Crystal, Method, Remark, Result
Sr3Pt electrode on a-Al2O3, r2SCAN with HSE06 band edges, a learned potential made the glass; doubtful, Schottky barrier to the valence band 5.22 eV
crystalline TiZrC2 on amorphous ZrO2, r2SCAN with HSE06 band edges, a learned potential made the glass; doubtful, Schottky barrier to the valence band 3.217 eV
Ba3Sn electrode on a-SiO2, r2SCAN with HSE06 band edges, a learned potential made the glass; doubtful, Schottky barrier to the valence band 6.563 eV
"largely disordered Sc3W electrode on a-Al2O3, with 4.5 O/nm² at the interface", r2SCAN with HSE06 band edges, a learned potential made the glass; doubtful, Schottky barrier to the valence band 5.352 eV
InTa electrode on a-Al2O3, r2SCAN with HSE06 band edges, a learned potential made the glass; doubtful, Schottky barrier to the valence band 4.197 eV
Au3W electrode on a-HfO2, r2SCAN with HSE06 band edges, a learned potential made the glass; doubtful, Schottky barrier to the valence band 3.165 eV
crystalline AlMo on amorphous Al2O3, r2SCAN with HSE06 band edges, a learned potential made the glass; doubtful, Schottky barrier to the valence band 4.514 eV
HfW electrode on a-Al2O3, r2SCAN with HSE06 band edges, a learned potential made the glass; doubtful, Schottky barrier to the valence band 4.579 eV
crystalline Ti3ScN4 electrode on a-Al2O3, r2SCAN with HSE06 band edges, a learned potential made the glass; doubtful, Schottky barrier to the valence band 4.876 eV
"crystalline RuTa electrode on a-ZrO2, with 7 O/nm² at the interface", r2SCAN with HSE06 band edges, a learned potential made the glass; doubtful, Schottky barrier to the valence band 3.65 eV
a-AlNbO4 on a 1L-WSe2 substrate, r2SCAN with hybrid band edges, a learned potential made the glass; this method failed its lab check, "valence band offset (VBO, barrier for holes) 3.961 eV"
1L-BiOI in contact with Ag (111), r2SCAN+rVV10 with HSE06 band edges, "this method failed a lab check: a barrier's change between two contacts, against spectra", Schottky barrier to the valence band 2.62 eV
In3Mn electrode on a-SiO2, r2SCAN with HSE06 band edges, a learned potential made the glass; doubtful, Schottky barrier to the valence band 5.209 eV
largely disordered CrMg on amorphous Al2O3 with 2 O/nm² between them, r2SCAN with HSE06 band edges, a learned potential made the glass; doubtful, Schottky barrier to the valence band 5.038 eV
Co3Pt electrode on a-HfO2, r2SCAN with HSE06 band edges, a learned potential made the glass; doubtful, Schottky barrier to the valence band 3.347 eV
P4/mmm BaNb4O6(001) on R-3m Bi2Se3(0001), r2SCAN+rVV10 with HSE06 band edges, this method failed a lab check: a barrier's change between two metals on one substrate, Schottky barrier to the valence band 1.48 eV
Tl3Al electrode on a-ZrO2, r2SCAN with HSE06 band edges, a learned potential made the glass; doubtful, Schottky barrier to the valence band 4.187 eV
MnNb electrode on a-Al2O3, r2SCAN with HSE06 band edges, a learned potential made the glass; doubtful, Schottky barrier to the valence band 4.45 eV
Ni3Nb electrode on a-HfSiO4, r2SCAN with HSE06 band edges, a learned potential made the glass; doubtful, Schottky barrier to the valence band 4.368 eV
AlAu on amorphous HfO2, r2SCAN with HSE06 band edges, a learned potential made the glass; doubtful, Schottky barrier to the valence band 4.284 eV